Calculated properties

| formula | space group | theory | formation energy [eV per atom] |
|---|---|---|---|
| TaNbN | P4/nmm | RPA@r2SCAN | -0.76 |
| Bi₄Au₂Sr | Cmmm, #65 | r2SCAN+rVV10 | -0.28 |